ScMn6Al6 (Imm2)
functional: r2SCAN meta-GGA
ρλ along the worst axis: 42.6 ×10⁻¹⁶ Ω m²

GaNb3(PO4)6 (R3, rhombohedral)
functional: r2SCAN meta-GGA
average QTAIM charge of Ga: 2.20 e
average QTAIM charge of Nb: 3.04 e
average QTAIM charge of P: 3.92 e
average QTAIM charge of O: -1.45 e

Rh2TaIn (I4/mmm, tetragonal)
functional: r2SCAN meta-GGA
ε2^inter(0.5 eV): 39
ε2^inter(0.75 eV): 27
ε2^inter(1 eV): 21
ε2^inter(1.25 eV): 21
ε2^inter(1.5 eV): 20
ε2^inter(2 eV): 20

Cu2ZrSi (Cmcm, orthorhombic)
functional: r2SCAN meta-GGA
elastic tensor component C44: 70.2 GPa
elastic tensor component C55: 112 GPa
elastic tensor component C66: 31.5 GPa

Ca2LaIr (Cmcm)
functional: r2SCAN+rVV10
density of states at the Fermi level: 0.46 per eV per atom

InCrF6 (C2/m)
functional: r2SCAN+U+rVV10
valence band edge splitting ΔEv between spin channels: 2.05 eV
opposite-spin conduction band edge above the CBM: 0.33 eV

Ti5ZnAl3 (P63/mcm)
functional: r2SCAN meta-GGA
incompressibility: 117 GPa

TiZr3Pt4 (Pmmm, orthorhombic)
functional: vdW-DF3-opt2
V/N: 17.9 Å³ per atom

Sr3CaZn2 (P4/mmm)
functional: HSE06 hybrid DFT
calculated bandgap energy: 0.00 eV

Ni6AgAl (P4/mmm, tetragonal)
functional: r2SCAN + spin-orbit coupling
Ag orbital magnetic moment (spin quantization axis along c): 0.006 Bohr magnetons
mL(Ag) with spins along the a direction: 0.003 Bohr magnetons

Nb2O5 (P2_1/m, monoclinic), p-type carriers
functional: r2SCAN + spin-orbit coupling
S at carrier concentration 1e+18 cm⁻³ and T = 300 K: 678 μV/K
S at carrier concentration 1e+19 cm⁻³ and T = 300 K: 480 μV/K
S at carrier concentration 1e+20 cm⁻³ and T = 300 K: 287 μV/K
S at carrier concentration 1e+21 cm⁻³ and T = 300 K: 135 μV/K

BaCaTaN3 (P2_1, monoclinic)
functional: r2SCAN meta-GGA
electron-phonon coupling strength calculated with r2SCAN for 0.05 added electrons per atom: 0.79
logarithmic average phonon frequency ω_log at a doping of 0.05 electrons per atom in r2SCAN: 17.5 meV
superconducting Tc from an anisotropic r2SCAN calculation with 0.05 extra electrons/atom: 8.7 K
r2SCAN superconducting Tc for n-type doping of 0.05 electrons/atom: 8.3 K

CoV (Pm-3m, cubic)
functional: HSE06 hybrid DFT
magnetization M: 1.01 μ_B/atom

LaPt2Ga3 (Cmcm, orthorhombic)
functional: r2SCAN meta-GGA
density of states at the Fermi level: 0.35 per eV per atom

Heusler MnCo2Si (Fm-3m), +1.6% biaxial strain in the (001) plane, other dimensions held
functional: SCAN
density of electronic states g(E) within roughly 0.2 eV on either side of the Fermi level: 0.291 states/eV per atom
Fermi velocity averaged over the Fermi surface: 5.442 10⁵ m/s
spin polarization P close to the Fermi level: 98.40 %
largest local magnetic moment (spin contribution): 3.158 Bohr magnetons
measured: unstrained MnCo2Si (Heusler, Fm-3m): ordered moment 3.57 μB (for Mn)

RhHg3 (Cmmm)
functional: r2SCAN+rVV10
magnetization M: 0.00 μ_B/atom

Sc3Rh2Pd (P4/mmm, tetragonal)
functional: r2SCAN meta-GGA
closest Sc–Rh contact distance: 2.77 angstrom
closest Sc–Pd contact distance: 2.84 angstrom

YSc2Pd3 (P4/mmm, tetragonal)
functional: DFT (PBEsol)
electrical resistivity at 300 K: 14.4 micro-ohm cm

CaCuScTe2Se (Cmcm, orthorhombic)
functional: r2SCAN + spin-orbit coupling
remark: The undoped crystal's own electrons and holes change the coefficient by 10 μV/K or more up to 10¹⁸ per cm³ at 600 K and up to 10¹⁹ at 900 K, and the second set's often at heavier doping and lower temperature too. Those values hang on the gap, and on giving electrons and holes the same relaxation time. r2SCAN usually makes a gap too narrow. HSE06 gives these bands a gap of 0.84 eV
intrinsic Saa(300 K): 157 μV/K
intrinsic Saa(600 K): 25 μV/K
intrinsic Saa(900 K): -18 μV/K
Seebeck coefficient along b at zero doping and T = 300 K: 127 μV/K
Seebeck coefficient along b at zero doping and T = 600 K: 119 μV/K
Seebeck coefficient along b at zero doping and T = 900 K: 138 μV/K

Cs2Rb2Br3I (Cmmm, orthorhombic)
functional: WC
remark: doubtful: it includes the strain energy of another functional's geometry
formation enthalpy: -1.82 eV atom⁻¹

cubic Mg2Si(111)/tetragonal WO3(001)
functional: r2SCAN+rVV10
separation work: 1.45 J/m^2
shortest film–substrate distance: 1.73 angstrom

Ba3InO (Pm-3m)
functional: SevenNet-l3i5 (machine-learned potential)
remark: without LO-TO splitting
maximum zone-center phonon frequency (no LO-TO splitting): 101 1/cm

Heusler Fe2TiSb
functional: r2SCAN meta-GGA
DOS at the Fermi level (SOC included): 0.29 per eV per atom

MoBe22 (Fd-3m, cubic)
functional: r2SCAN meta-GGA
ωp: 3.85 eV
RMS Fermi velocity: 5.80 ×10⁵ m/s
ρλ: 19.8 ×10⁻¹⁶ Ω m²